Calculated properties

| crystal | symmetry | functional | computed band gap [eV] |
|---|---|---|---|
| Pb1 Se2 Zn1 | #123 | hybrid DFT (HSE06) | 0.0 |